First-principles data

When Cl₈Li₂Mg₃ [C2/m, monoclinic] is calculated with r²SCAN+rVV10, the unit cell volume (Z = 2) is 537.4 Å³ and the volume per atom is 20.67 Å³. When Cu₄S₄Ti [I-42m, tetragonal] is calculated with HSE06+D3, the conventional cell volume (Z = 2) is 301.0 Å³ and the volume per atom is 16.72 Å³. When SrFe9As3P2 [P63/mmc] is calculated with DFT-PBE, the cell volume (30 atoms) is 423.6 Å³. When Bi₃GeS₇Sb [P3m1, trigonal] is calculated with rev-vdW-DF2, the unit-cell volume (Z = 1) is 296.0 Å³ and the volume per atom is 24.67 Å³.